We ran r2SCAN on GaZnAg2 in No. 225 and found that its average Bader volume per Ag atom is 17.9 Å^3, its average Bader volume per Zn atom is 13.4 Å^3 and its average Bader volume per Ga atom is 15.2 Å^3. When Pt3Ti in No. 59 is calculated with r2SCAN, the average Bader volume per Ti atom is 8.8 Å^3 and the average Bader volume per Pt atom is 17.2 Å^3. When NiTaP2 in No. 62 is calculated with r2SCAN, the average Bader volume per Ta atom is 12.5 Å^3, the average Bader volume per Ni atom is 10.5 Å^3 and the average Bader volume per P atom is 15.8 Å^3. We ran r2SCAN+rVV10 on Hg4CdTeSe4 in I-4m2 and found that its average Bader volume per Hg atom is 27.9 Å^3, its average Bader volume per Cd atom is 22.4 Å^3, its average Bader volume per Te atom is 38.0 Å^3 and its average Bader volume per Se atom is 31.9 Å^3. We ran r2SCAN on Al2Ag in No. 156 and found that its average Bader volume per Ag atom is 19.9 Å^3 and its average Bader volume per Al atom is 14.6 Å^3. When Hf4BiEu3O14 in No. 166 is calculated with r2SCAN, the average Bader volume per Eu atom is 15.3 Å^3, the average Bader volume per Bi atom is 17.2 Å^3, the average Bader volume per Hf atom is 9.9 Å^3 and the average Bader volume per O atom is 13.9 Å^3. When HgRb3Cl5 in No. 140 is calculated with r2SCAN+rVV10, the average Bader volume per Rb atom is 27.4 Å^3, the average Bader volume per Hg atom is 23.9 Å^3 and the average Bader volume per Cl atom is 33.9 Å^3. When Ag4CaP2 in No. 166 is calculated with r2SCAN, the average Bader volume per Ca atom is 13.7 Å^3, the average Bader volume per Ag atom is 18.0 Å^3 and the average Bader volume per P atom is 22.9 Å^3. When InHgSr3 in No. 63 is calculated with r2SCAN, the average Bader volume per Sr atom is 27.0 Å^3, the average Bader volume per Hg atom is 50.2 Å^3 and the average Bader volume per In atom is 54.6 Å^3. We ran r2SCAN on PdAgCl2F4 in No. 2 and found that its average Bader volume per Ag atom is 16.4 Å^3, its average Bader volume per Pd atom is 11.2 Å^3, its average Bader volume per Cl atom is 23.1 Å^3 and its average Bader volume per F atom is 13.5 Å^3. We ran r2SCAN on InZn7 in No. 225 and found that its average Bader volume per Zn atom is 15.4 Å^3 and its average Bader volume per In atom is 18.8 Å^3. When PuZnSrO5 in No. 15 is calculated with r2SCAN+U, the average Bader volume per Sr atom is 18.0 Å^3, the average Bader volume per Zn atom is 11.5 Å^3, the average Bader volume per Pu atom is 13.8 Å^3 and the average Bader volume per O atom is 15.7 Å^3. We ran r2SCAN+rVV10 on BiNa2K in No. 225 and found that its average Bader volume per K atom is 23.6 Å^3, its average Bader volume per Na atom is 11.4 Å^3 and its average Bader volume per Bi atom is 72.6 Å^3. When KCu2TeCl8 in P-1 is calculated with r2SCAN+U+rVV10, the average Bader volume per K atom is 22.1 Å^3, the average Bader volume per Cu atom is 13.7 Å^3, the average Bader volume per Te atom is 17.2 Å^3 and the average Bader volume per Cl atom is 30.2 Å^3. We ran r2SCAN on ZnNi2La in No. 166 and found that its average Bader volume per La atom is 23.1 Å^3, its average Bader volume per Ni atom is 16.4 Å^3 and its average Bader volume per Zn atom is 16.0 Å^3. We ran r2SCAN on Ta2BAs in P63/mmc and found that its average Bader volume per Ta atom is 13.1 Å^3, its average Bader volume per B atom is 12.6 Å^3 and its average Bader volume per As atom is 20.0 Å^3. We ran r2SCAN on GaPd6Nb in No. 123 and found that its average Bader volume per Nb atom is 12.5 Å^3, its average Bader volume per Pd atom is 15.8 Å^3 and its average Bader volume per Ga atom is 12.5 Å^3. When LaYS2 in R-3m is calculated with r2SCAN, the average Bader volume per La atom is 22.9 Å^3, the average Bader volume per Y atom is 15.2 Å^3 and the average Bader volume per S atom is 27.4 Å^3. When MnNi2Se3 in No. 11 is calculated with r2SCAN+rVV10, the average Bader volume per Ni atom is 11.9 Å^3, the average Bader volume per Mn atom is 10.9 Å^3 and the average Bader volume per Se atom is 26.1 Å^3. We ran r2SCAN on RuRb5O4F2 in No. 38 and found that its average Bader volume per Rb atom is 26.3 Å^3, its average Bader volume per Ru atom is 14.5 Å^3, its average Bader volume per O atom is 18.8 Å^3 and its average Bader volume per F atom is 18.5 Å^3. When PbKP in No. 186 is calculated with r2SCAN+rVV10, the average Bader volume per K atom is 22.6 Å^3, the average Bader volume per Pb atom is 36.6 Å^3 and the average Bader volume per P atom is 32.5 Å^3. When AgPdLaSr in No. 38 is calculated with r2SCAN, the average Bader volume per Sr atom is 20.8 Å^3, the average Bader volume per La atom is 26.4 Å^3, the average Bader volume per Pd atom is 32.5 Å^3 and the average Bader volume per Ag atom is 32.7 Å^3. We ran r2SCAN on Mg2TeS4 in No. 43 and found that its average Bader volume per Mg atom is 6.0 Å^3, its average Bader volume per Te atom is 19.0 Å^3 and its average Bader volume per S atom is 30.0 Å^3. We ran r2SCAN on CoZr2Ge in No. 31 and found that its average Bader volume per Zr atom is 15.2 Å^3, its average Bader volume per Co atom is 18.9 Å^3 and its average Bader volume per Ge atom is 22.3 Å^3.